Computed values

C8H12N6O6 (space group P21/c) was studied in r²SCAN+rVV10 shifted to the HSE06 gap, where its long-wavelength refractive index equals 2.17, its electronic dielectric constant equals 4.69, its long-wavelength refractive-index anisotropy equals 0.623, its double refraction for 589 nm light equals 6.211 and its optical absorption edge at 1 μm⁻¹ (direct transitions only) equals 1.52 eV.
Within r2SCAN, tetragonal NbMoRh6 (space group P4/mmm) is found to have a cell volume per atom of 14.2 Å³ per atom.
Within HSE06 with spin–orbit coupling, holes in HgGeS (space group Pmmn) is found to have a thermopower at 600 K for a doping level of 1e+18 cm⁻³ of -5 uV/K, a thermopower at 600 K for a doping level of 1e+19 cm⁻³ of -3 uV/K, a thermopower at 600 K for a doping level of 1e+20 cm⁻³ of 9 uV/K and a thermopower at 600 K for a doping level of 1e+21 cm⁻³ of 29 uV/K.
Within PBEsol, rhombohedral NaTi2VN4 (space group R-3m) is found to have a G of 127 GPa and a modulus of elasticity of 312 GPa.
Within r2SCAN, tetragonal LaAg3Al (space group I4mm) is found to have a lanthanum 5d density of states at the Fermi energy per eV per lanthanum atom of 1.27, a lanthanum 4f density of states at the Fermi energy per eV per lanthanum atom of 0.13, a silver 4d density of states at the Fermi energy per eV per silver atom of 0.068 and an aluminum 3p density of states at the Fermi energy per eV per aluminum atom of 0.90.
Within PBEsol, BeMgCd2Te4 (space group P-42m) (+1.6% biaxial strain in the (001) plane, other dimensions held) is found to have a strain energy per atom of 4.556 meV atom⁻¹ and a mean in-plane stress (negative in compression) of 1.446 GPa.
I-4 InPS4(100) on Pmc21 AlInN2(100) [wurtzite (11-20)] was studied in r²SCAN+rVV10, where its work of separation equals 0.77 J m⁻², its shortest distance across the interface equals 1.64 Å and its interface dipole equals 1.00 eV.
BeZn3SeTe3 (space group Pmm2) was studied in PBEsol+SOC, where its calculated band-gap energy equals 1.07 eV.
Within r2SCAN, rhombohedral VRuCoSi3 (space group R3m) (under 12 GPa) (remark: without LO-TO splitting) is found to have a maximum zone-center phonon frequency (no LO-TO splitting) of 419 cm^-1.
monoclinic (NH4)2S2O8 (space group P2_1/c) was studied in r²SCAN+rVV10 shifted to the HSE06 gap, where its optical absorption edge at 1 μm⁻¹ (direct transitions only) equals 6.33 eV, its calculated optical absorption onset relative to E_g equals 0.03 eV, its optical absorption edge at 10 μm⁻¹ (direct transitions only) equals 7.29 eV, its absorption coefficient at 589 nm from direct transitions equals 0.00 per μm and its theoretical maximum power conversion efficiency of a 0.5 μm thick solar cell from direct absorption equals 0.0 %.
Ba4PBr5 (space group Immm) was studied in PET-OMat-S (machine-learned potential), where its ΔH_f equals -2.06 eV per atom.
Within r2SCAN, cubic Ba2RhHfO6 (space group Fm-3m) is found to have a N(E_F) with SOC of 0.41 per eV per atom.
tetragonal ZrVRu2 (space group P4/mmm) was studied in SCAN+rVV10, where its ΔH_f equals -0.47 eV per atom.
Within r²SCAN+rVV10, rhombohedral HfInBi2 (space group R-3m) is found to have a DOS at E_F of 0.35 per eV per atom.
trigonal Y2Sc4Te9 (space group P-3c1) was studied in r²SCAN+rVV10, where its G equals 23.0 GPa, its modulus of elasticity equals 60.2 GPa, its Poisson's ratio equals 0.31, its density equals 5.24 g/cc, its bulk modulus B equals 52.1 GPa and its universal anisotropy equals 0.38.
An electron trapped by its own lattice distortion in M'-YTaO4 was studied in r2SCAN, where its self-trapping energy E_ST equals 0.49 eV, its level position below the CBM equals 1.39 eV, its distortion energy E_dist equals 0.90 eV and its hopping activation energy E_a equals 0.18 eV.
tetragonal BaMg4Si3 (space group P4/mmm) was studied in r2SCAN, where its absorptive part of the interband relative permittivity at 0.5 eV equals 2.4, its absorptive part of the interband relative permittivity at 0.75 eV equals 1.6, its absorptive part of the interband relative permittivity at 1 eV equals 2.0, its absorptive part of the interband relative permittivity at 1.25 eV equals 5.9, its absorptive part of the interband relative permittivity at 1.5 eV equals 9.3 and its absorptive part of the interband relative permittivity at 2 eV equals 17.
amorphous germanium-selenium-sulfur (25 at.% Ge, 8 at.% Se and 67 at.% S) was studied in r²SCAN+rVV10 (remark: a learned potential made the glass), where its average Ge Born effective charge Z* equals 2.39 e, its average S Born effective charge Z* equals -0.83 e and its average Se Born effective charge Z* equals -0.55 e.
Within r2SCAN, cubic Sc3Ag3Sb4 (space group I-43d) is found to have a number of electrons in occupied 3d states per Sc atom of 1.8, a centre of gravity of the occupied Sc 3d states with respect to the top of the valence band of -1.77 eV, a number of electrons in occupied 4d states per Ag atom of 9.7, a centre of gravity of the occupied Ag 4d states with respect to the top of the valence band of -5.66 eV, a number of electrons in occupied 5s states per Sb atom of 1.7 and a centre of gravity of the occupied Sb 5s states with respect to the top of the valence band of -9.25 eV.
monoclinic CsScGeSe3 (space group P2_1/m) was studied in r²SCAN+rVV10, where its effective mass of electrons equals 0.44 m_e.
monoclinic Ca5Cu2 (space group C2/c) was studied in r2SCAN, where its K_0 equals 27 GPa.
Within r2SCAN, hexagonal LiTaO2 (space group P6_3/mmc) is found to have a Li phonon band center of 340 cm^-1, a Ta phonon band center of 211 cm^-1 and an O phonon band center of 479 cm^-1.
monoclinic ScAgTeSe (space group P2/m) was studied in HSE06, where its calculated band-gap energy equals 0.91 eV.
Within BEEF-vdW, orthorhombic Fe3Pt2Pd (space group Imma) (spin-unpolarized) (remark: doubtful: it includes the strain energy of another functional's geometry) is found to have an energy relative to the ferromagnetically initialized state of 884.2 meV per Fe atom.
Within r2SCAN, NbMo3 (space group P4/mmm) is found to have a mean Nb Bader volume of 14.3 Å^3 and a mean Mo Bader volume of 16.7 Å^3.
Within HSE06, a niobium-on-silver antisite (Nb_Ag) in orthorhombic Ag3NbSe2S2 (space group Cmm2) (2a (0, 0, 0)) is found to have a (+1/0) defect level above the top of the valence band of 0.73 eV, a (+1/0) defect level below the bottom of the conduction band of 1.55 eV, a (0/−1) defect level above the top of the valence band of 2.08 eV and a (0/−1) defect level below the bottom of the conduction band of 0.21 eV.
Within r2SCAN, hexagonal Zr2NS (space group P6_3/mmc) is found to have a magnetic moment per atom of 0.00 μ_B/atom.
tetragonal MnFe7 (space group I4/mmm) was studied in r2SCAN, where its C11 equals 275 GPa, its C12 equals 57.4 GPa, its C13 equals 137 GPa, its C33 equals 212 GPa, its C44 equals 111 GPa and its C66 equals 39.6 GPa.
orthorhombic Mg3Ni4As4 (space group Immm) was studied in r2SCAN, where its first-neighbor distance r(Ni–As) equals 2.36 Å and its first-neighbor distance r(Mg–As) equals 2.76 Å.
Within r2SCAN, PdAg2S (space group Cmcm) is found to have a dν/dP of the highest-wavenumber mode of 5.6 cm-1/GPa, a Grüneisen parameter of the highest-frequency mode of 1.30, a smallest Gruneisen parameter of phonon modes at 50 cm-1 and above of -0.02 and a bulk modulus B of 78 GPa.
tetragonal Ba2TiSe2S2 (space group I4/mmm) was studied in r²SCAN with spin–orbit coupling (remark: The undoped crystal's own electrons and holes change the coefficient by 10 μV/K or more up to 10²⁰ per cm³ at 300 K, up to 10²⁰ at 600 K and up to 10²¹ at 900 K, and the second set's often at heavier doping and lower temperature too. Those values, of which some even have their sign reversed, hang on the overlap, and on giving electrons and holes the same relaxation time. r2SCAN can close a real gap. HSE06 gives these bands a gap of 0.36 eV), where its Seebeck coefficient along a at zero doping and T = 300 K equals -144 uV/K, its Seebeck coefficient along a at zero doping and T = 600 K equals -108 uV/K, its Seebeck coefficient along a at zero doping and T = 900 K equals -80 uV/K, its intrinsic S_cc(300 K) equals 226 uV/K, its intrinsic S_cc(600 K) equals 254 uV/K and its intrinsic S_cc(900 K) equals 273 uV/K.
orthorhombic Ca2SnTe3 (space group Immm) was studied in r²SCAN+rVV10 shifted to the HSE06 gap, where its long-wavelength refractive index equals 3.26, its electronic dielectric constant equals 10.6, its long-wavelength refractive-index anisotropy equals 0.740, its double refraction for 589 nm light equals 1.471 and its optical absorption edge at 1 μm⁻¹ (direct transitions only) equals 1.62 eV.